DFT results

Within r2SCAN+rVV10, TiV$_3$Te$_8$ (R$\bar{3}$m, #166) is found to have a calculated bandgap in the monolayer limit of 0.00 eV.
Cu$_2$TeCl$_6$ (R$\bar{3}$, #148) was studied in r2SCAN+rVV10, where its calculated bandgap in the monolayer limit equals 1.68 eV, its calculated smallest direct gap of the isolated layer equals 1.69 eV and its calculated energy gap of an isolated layer including spin–orbit effects equals 1.43 eV.
Within HSE06, MnPS$_3$ (P$\bar{3}$1m, #162) is found to have a calculated bandgap in the monolayer limit of 3.12 eV.
Within HSE06, SbF3 (P4/nmm) is found to have a calculated bandgap in the monolayer limit of 5.01 eV.
Li$_2$HfI$_6$ (R$\bar{3}$, #148) was studied in HSE06, where its calculated bandgap in the monolayer limit equals 3.15 eV.
SbPO$_4$ (P2$_1$/m, #11) was studied in HSE06, where its calculated bandgap in the monolayer limit equals 5.85 eV.
Within r2SCAN+rVV10, LaVSe4 (P-1) is found to have a calculated bandgap in the monolayer limit of 1.29 eV and a calculated smallest direct gap of the isolated layer of 1.35 eV.
Within HSE06, BiHgO$_2$Cl (P2$_1$/m, #11) is found to have a calculated bandgap in the monolayer limit of 3.94 eV.